Q: What does r²SCAN give for ScHfN₂ (P6₃/mmc, no. 194)?
A: The unit cell volume is 91.60 Å³, the number of atoms in the cell is 8 and the volume per atom is 11.45 Å³.